Simulation summary

We ran a calculation of effective masses (r2SCAN on HSE06's structure, without spin-orbit coupling) on Zn2LiBS4 (space group Pnma, orthorhombic) and found that its VB1–VB2 splitting at the VBM is 0.05 eV.